compound  space group  theory  result
Al2AsBi  R3m, no. 160  PBEsol  conventional cell volume (hexagonal axes) 326.1 Å³; number of atoms in the cell 12
CeMgPt  P-62m, no. 189  r²SCAN  conventional cell volume 203.7 Å³; number of formula units Z 3
ZrAgIn  F-43m, no. 216  MACE-MPA-0 (machine-learned potential)  conventional cell volume (Z = 4) 280.0 Å³; volume per atom 23.33 Å³
ordered Ta0.5Nb0.5Mo  C2/m, no. 12  optB88-vdW  conventional cell volume (8 atoms) 135.5 Å³
InAl4SbAs4  R3m, no. 160  PBEsol  conventional cell volume (hexagonal axes) 752.3 Å³; number of formula units Z 3; volume per atom 25.08 Å³
LaZnPO  R-3m, no. 166  PET-OMat-S (machine-learned potential)  conventional cell volume (hexagonal axes, 24 atoms) 448.3 Å³
Zn2SeO  P3m1, no. 156  PBE  conventional cell volume (8 atoms) 141.0 Å³
BaCaCdSe3  Cmcm, no. 63  PBEsol  conventional cell volume (Z = 4) 664.7 Å³
beta-CoAl  -  PBEsol  conventional cell volume (2 atoms) 22.48 Å³; volume per atom 11.24 Å³
Ta8N5  Cmmm, no. 65  PET-OMat-S (machine-learned potential)  conventional cell volume (26 atoms) 330.5 Å³
Cr2MoSi  Ama2, no. 40  PBE  conventional cell volume 202.7 Å³; number of formula units Z 4
CaAuAg  Imma, no. 74  MACE-MPA-0 (machine-learned potential)  conventional cell volume 266.6 Å³; number of atoms in the cell 12
Pd3Ag  Pm-3m, no. 221  PBEsol  conventional cell volume (Z = 1) 60.03 Å³; volume per atom 15.01 Å³
SrGa2P2  R-3m  r2SCAN+rVV10  conventional cell volume (hexagonal axes) 331.9 Å³; number of formula units Z 3
BaCaF2  R-3m, no. 166  LDA  conventional cell volume (hexagonal axes) 288.3 Å³; number of formula units Z 3
AlBNSb  R3m  PBEsol  conventional cell volume (hexagonal axes, Z = 6) 345.9 Å³; volume per atom 14.41 Å³
Ca2AsI  R-3m, no. 166  rev-vdW-DF2  conventional cell volume (hexagonal axes) 364.1 Å³; number of formula units Z 3; volume per atom 30.34 Å³
CoInO4  P21/c, no. 14  HSE06  conventional cell volume 123.1 Å³; number of formula units Z 2
Pt4Au3  R3  PBEsol  conventional cell volume (hexagonal axes, Z = 3) 332.2 Å³
NaBiV2O7  C2  PBEsol  conventional cell volume (22 atoms) 330.6 Å³
ordered Cs0.5Li0.5O  Cmcm, no. 63  r²SCAN  conventional cell volume 342.2 Å³; number of atoms in the cell 16
In2SeS  R3m, no. 160  PBEsol  conventional cell volume (hexagonal axes) 290.0 Å³; number of formula units Z 3
Li2Ba3V4O13  I4/mmm, no. 139  PBE+U  conventional cell volume 515.7 Å³; number of atoms in the cell 44
Hf4AsN4Te  P-3m1, no. 164  r²SCAN  conventional cell volume (20 atoms) 314.4 Å³
Ba4SrCr5O14  P-3m1  PBE+U  conventional cell volume 349.7 Å³; number of atoms in the cell 24; volume per atom 14.57 Å³
AgCuHgZrS4  I-4, no. 82  r²SCAN  conventional cell volume 366.8 Å³; number of formula units Z 2
LiAl3Ti2O9  P-3, no. 147  r²SCAN  conventional cell volume 279.3 Å³; number of formula units Z 2
K2Sr2Hg  I4/mmm, no. 139  r²SCAN  conventional cell volume 504.4 Å³; number of atoms in the cell 10
HfZr2Rh6Ga3  Immm  HSE06  conventional cell volume 368.3 Å³; number of formula units Z 2; volume per atom 15.35 Å³
Cs3Sc3ZrS8  R-3m, no. 166  r2SCAN+rVV10  conventional cell volume (hexagonal axes, Z = 3) 1202 Å³
tetragonal YC2  I4/mmm  PBEsol  conventional cell volume 80.78 Å³; number of atoms in the cell 6
ordered Mg0.75Zn0.25O  Pm, no. 6  PW91  conventional cell volume (8 atoms) 99.11 Å³